Calculated properties

According to r2SCAN meta-GGA, LiFe4S5 [P2/c, monoclinic] has a unit cell volume of 397.6 Å³, a number of formula units Z of 2 and a volume per atom of 19.88 Å³.